First-principles data

[r2SCAN] Ho3Os4Ge13 (space group Pm-3n): volume of the conventional unit cell = 732.0 Å³, number of atoms in the cell = 40, volume per atom = 18.30 Å³
[r²SCAN0] RbTlCu2I4 (space group No. 23): volume of the conventional unit cell = 628.9 Å³, number of atoms in the cell = 16, volume per atom = 39.31 Å³
[r2SCAN] Ti4Mn4H (space group P4/mmm): volume of the conventional unit cell = 116.7 Å³, number of atoms in the cell = 9, volume per atom = 12.97 Å³
[r²SCAN+D3(BJ)] cubic dicalcium stannide: volume of the conventional unit cell (12 atoms) = 422.1 Å³, volume per atom = 35.17 Å³
[PBE+D3(BJ)] HgZnNCl (space group No. 156): volume of the conventional unit cell (4 atoms) = 84.62 Å³
[r2SCAN] Sr2Ni3AgAs4 (space group No. 115): volume of the conventional unit cell = 182.8 Å³, number of formula units Z = 1
[r2SCAN] PbSi5C6 (space group C222): volume of the conventional unit cell (24 atoms) = 273.2 Å³
[r²SCAN+rVV10] Sr2CdBr6 (space group No. 147): volume of the conventional unit cell = 257.7 Å³, number of atoms in the cell = 9
[PBE] Fe7Co5Ni2 (space group Cmmm): volume of the conventional unit cell (28 atoms) = 323.0 Å³
[r2SCAN] Rb2LiWCl6 (space group No. 187): volume of the conventional unit cell (20 atoms) = 519.2 Å³
[r2SCAN] Ca4Ag5Sn3 (space group No. 8): volume of the conventional unit cell (Z = 2) = 584.2 Å³
[PBE] rock-salt cobalt monohydride: volume of the conventional unit cell (8 atoms) = 50.65 Å³
[r2SCAN] Y2ScHfN4 (space group P2/m): volume of the conventional unit cell (8 atoms) = 103.2 Å³
[HISS] Sr3FeSn2O9 (space group No. 164): volume of the conventional unit cell = 187.5 Å³, number of formula units Z = 1
[HSE06] Pt5Zn (space group No. 65): volume of the conventional unit cell (12 atoms) = 178.2 Å³, volume per atom = 14.85 Å³
[PBEsol] Cs2BaCdAs2 (space group No. 115): volume of the conventional unit cell = 218.7 Å³, number of formula units Z = 1